Calculated properties

L12 TiZn3 [#221]
functional: r2SCAN meta-GGA
unit cell volume: 58.40 Å³
number of formula units Z: 1

TiFeO3 [#38]
functional: TM
unit cell volume: 116.7 Å³
number of formula units Z: 2
volume per atom: 11.67 Å³

antimony trisulfide [#11]
functional: MACE-MPA-0+D3(BJ) (machine-learned potential)
unit cell volume (10 atoms): 243.0 Å³

Nb2GaSn3 [#43]
functional: r2SCAN meta-GGA
unit cell volume: 1046 Å³
number of atoms in the cell: 48

krypton [#194]
functional: r²SCAN+rVV10
unit cell volume (2 atoms): 86.39 Å³

YScIn2N4 [#99]
functional: PET-OMAD-S (machine-learned potential)
unit cell volume: 101.6 Å³
number of atoms in the cell: 8

CdHg5Se6 [#6]
functional: DFT (PBE)
unit cell volume: 366.2 Å³
number of atoms in the cell: 12
volume per atom: 30.52 Å³

BaCaHfTiO6 [#216]
functional: r2SCAN meta-GGA
unit cell volume (40 atoms): 522.5 Å³

InGaO3 [#33]
functional: HSE06 hybrid DFT
unit cell volume (40 atoms): 475.6 Å³

Cs2PoCl6 [Fm-3m]
functional: rMS-RPBEl
unit cell volume: 1520 Å³
number of formula units Z: 4
volume per atom: 42.22 Å³

Pb3Si [P3m1]
functional: DFT (PBEsol)
unit cell volume (Z = 2): 279.5 Å³

Pt3Zn2Al [#65]
functional: r2SCAN meta-GGA
unit cell volume: 340.8 Å³
number of formula units Z: 4
volume per atom: 14.20 Å³

Ti4CrC2N3 [#107]
functional: HSEsol
remark: not the ground state; doubtful
unit cell volume: 185.8 Å³
number of formula units Z: 2

K2NiF4-type dicalcium silicate
functional: r2SCAN meta-GGA
unit cell volume (14 atoms): 148.0 Å³

Ga5InP6 [#156]
functional: PET-MAD-S 1.6 (machine-learned potential)
unit cell volume (12 atoms): 253.3 Å³

Ga2SiO5 [#58]
functional: HSE06 hybrid DFT
unit cell volume: 363.5 Å³
number of formula units Z: 4

NaGaS2 [P-3m1]
functional: rSCAN
unit cell volume (4 atoms): 74.06 Å³
volume per atom: 18.51 Å³

Ni3CuSnP10 [#160]
functional: DFT (PBE)
unit cell volume (hexagonal axes, Z = 3): 761.4 Å³

YAl3O6 [#12]
functional: MACE-MPA-0 (machine-learned potential)
unit cell volume (20 atoms): 233.1 Å³

CoFe [#38]
functional: DFT (PBEsol)
unit cell volume: 131.3 Å³
number of atoms in the cell: 12

calcium iodide [#58]
functional: PET-OMAD-S (machine-learned potential)
unit cell volume (6 atoms): 238.0 Å³
volume per atom: 39.66 Å³

TiB2O5 [#52]
functional: r²SCAN+rVV10
unit cell volume: 475.8 Å³
number of atoms in the cell: 32

Cs2Te5 [#12]
functional: revTPSS
unit cell volume (Z = 2): 600.0 Å³

LaCuIrP2 [I-4m2]
functional: vdW-DF2
remark: doubtful: it relaxed to a cell whose proportions differ from the given one's by over 8%
unit cell volume: 193.4 Å³
number of atoms in the cell: 10

Cd3ZnS2Se2 [P3m1]
functional: LAK
unit cell volume: 214.8 Å³
number of atoms in the cell: 8

CaAu3Si [I4mm]
functional: DFT (PBEsol)
unit cell volume (Z = 2): 197.0 Å³

iron selenide [#166]
functional: DFT (PBEsol)
unit cell volume (hexagonal axes, 6 atoms): 92.72 Å³

In(OH)3 [R-3]
functional: r2SCAN meta-GGA
unit cell volume (hexagonal axes): 761.9 Å³
number of formula units Z: 12
volume per atom: 9.070 Å³

SrMgAu2Si2 [#164]
functional: PET-OMAD-S (machine-learned potential)
unit cell volume: 118.6 Å³
number of atoms in the cell: 6

Co5NiTe8 [#216]
functional: DFT (PBEsol)
unit cell volume: 1127 Å³
number of atoms in the cell: 56
volume per atom: 20.12 Å³

Ag2HgGeTe4 [#121]
functional: BLYP+D3(BJ)
unit cell volume: 519.4 Å³
number of formula units Z: 2

ScGa3O6 [#8]
functional: MACE-MPA-0 (machine-learned potential)
unit cell volume (Z = 2): 231.0 Å³